r2SCAN gives GdIrP [I41md] a volume of the conventional unit cell of 227.9 Å³ and a number of atoms in the cell of 12. PET-OMat-S (machine-learned potential) gives CdGeN2 [I-42d] a volume of the conventional unit cell (16 atoms) of 216.4 Å³. r2SCAN predicts that SrCa3Au4 [P4/mmm] has a volume of the conventional unit cell (8 atoms) of 196.2 Å³. PBEsol predicts that TiRu3O8 [Immm] has a volume of the conventional unit cell of 250.4 Å³ and a number of formula units Z of 2. SevenNet-0 (machine-learned potential) gives stannite-type Cu2ZnSnSe4 a volume of the conventional unit cell (16 atoms) of 382.5 Å³. r2SCAN predicts that Li2BaCaSb2 [P-3m1] has a volume of the conventional unit cell of 168.1 Å³ and a number of atoms in the cell of 6. r2SCAN predicts that BeAl2SiN4 [I-42m] has a volume of the conventional unit cell of 150.4 Å³, a number of atoms in the cell of 16 and a volume per atom of 9.400 Å³. LDA gives MoW3Se8 [P-6m2] a volume of the conventional unit cell of 261.5 Å³ and a number of atoms in the cell of 12. PBEsol predicts that Hg3Se2Te [P3m1] has a volume of the conventional unit cell of 370.5 Å³, a number of formula units Z of 2 and a volume per atom of 30.87 Å³. r2SCAN predicts that Cs5AuAs2 [R-3m] has a volume of the conventional unit cell (hexagonal axes, 24 atoms) of 968.5 Å³ and a volume per atom of 40.36 Å³. r2SCAN predicts that cubic CdS [F-43m] has a volume of the conventional unit cell of 204.1 Å³ and a number of atoms in the cell of 8. r²SCAN+rVV10 predicts that C6H2F4 [P21/c] has a volume of the conventional unit cell of 254.2 Å³, a number of atoms in the cell of 24 and a volume per atom of 10.59 Å³. HSE06+D3 predicts that AgCuCdSiS4 [I-4] has a volume of the conventional unit cell of 319.4 Å³, a number of atoms in the cell of 16 and a volume per atom of 19.96 Å³. MACE-MPA-0 (machine-learned potential) gives ScTaO4 [Cmmm] a volume of the conventional unit cell of 146.0 Å³, a number of atoms in the cell of 12 and a volume per atom of 12.17 Å³. r2SCAN predicts that NbTa3Si4 [Pmmm] has a volume of the conventional unit cell of 125.5 Å³ and a number of formula units Z of 1. r2SCAN gives Pb4CaO5 [I4/m] a volume of the conventional unit cell (20 atoms) of 370.6 Å³ and a volume per atom of 18.53 Å³. r2SCAN predicts that Te3O8 [C2] has a volume of the conventional unit cell (22 atoms) of 292.6 Å³. AM05 gives L12 TiPt3 a volume of the conventional unit cell (Z = 1) of 58.83 Å³. r2SCAN predicts that Mg4ZnSe5 [R3m] has a volume of the conventional unit cell (hexagonal axes) of 764.0 Å³ and a number of formula units Z of 3. HSE06 predicts that Zr4Zn2In5 [P2/m] has a volume of the conventional unit cell of 229.6 Å³ and a number of formula units Z of 1. PBEsol predicts that WAl2 [Cmmm] has a volume of the conventional unit cell of 179.6 Å³, a number of atoms in the cell of 12 and a volume per atom of 14.97 Å³. r2SCAN gives Na2MgCoF6 [R3] a volume of the conventional unit cell (hexagonal axes) of 350.5 Å³ and a number of formula units Z of 3. PBE gives KMgLaTeO6 [F-43m] a volume of the conventional unit cell (Z = 4) of 509.5 Å³ and a volume per atom of 12.74 Å³. HSE06+D3 predicts that ZrCl2 [P-6m2] has a volume of the conventional unit cell (3 atoms) of 65.43 Å³. r2SCAN predicts that Th4MnFe3Si4 [P-42m] has a volume of the conventional unit cell (12 atoms) of 234.0 Å³ and a volume per atom of 19.50 Å³. PET-MAD-S 1.6+D3(BJ) (machine-learned potential) gives CaMgF4 [Pmn21] a volume of the conventional unit cell (Z = 2) of 131.1 Å³. HSE06 gives Na4Ni5O10 [P-1] a volume of the conventional unit cell (19 atoms) of 192.3 Å³. PBEsol gives Ti4MoN5 [P-6m2] a volume of the conventional unit cell (10 atoms) of 95.62 Å³. LDA predicts that Ga4N2PAs [P-42m] has a volume of the conventional unit cell (Z = 1) of 124.9 Å³. PBE gives SnGe [P-3m1] a volume of the conventional unit cell of 120.2 Å³ and a number of formula units Z of 2. r2SCAN gives NbTiN2 [P4/mmm] a volume of the conventional unit cell of 41.36 Å³ and a number of atoms in the cell of 4. PBEsol gives LuTaO4 [Cmmm] a volume of the conventional unit cell of 153.0 Å³ and a number of atoms in the cell of 12.